Simulation summary

The (112) face of orthorhombic Al₂FeU in Cmcm was studied in r²SCAN, where its F adsorption energy (r2SCAN) equals -2.131 eV.